Calculated properties

When NbW2Al (I4/mmm) is calculated with r2SCAN+SOC, the cell volume is 128.3 Å³ and the number of formula units Z is 2. When ordered Hf0.125Ti0.875O2 (#111) is calculated with DFT-r2SCAN, the cell volume is 281.5 Å³ and the number of atoms in the cell is 24. We ran rVV10 on ordered Ga0.5Al0.5Se0.875S0.125 (#156) and found that its cell volume is 404.2 Å³, its number of atoms in the cell is 16 and its volume per atom is 25.26 Å³. We ran DFT-r2SCAN on PtNiCo4 (#5) and found that its cell volume is 277.7 Å³, its number of atoms in the cell is 24 and its volume per atom is 11.57 Å³. We ran r2SCAN+D4 on Rb2In2(Te4O10)(TeO3)2 (P-1) and found that its cell volume (26 atoms) is 451.9 Å³ and its volume per atom is 17.38 Å³. When SnSi5Ge3C3 (#8) is calculated with PET-OMat-S (machine-learned potential), the cell volume is 393.4 Å³ and the number of formula units Z is 2. When ordered Mg0.75Cd0.125Hg0.125F2 (#12) is calculated with DFT-PBE (remark: doubtful: the cell isn't fully relaxed), the cell volume is 620.9 Å³ and the number of atoms in the cell is 48. We ran r2SCAN+rVV10 on TlLuS2 (P63/mmc) and found that its cell volume (8 atoms) is 196.2 Å³.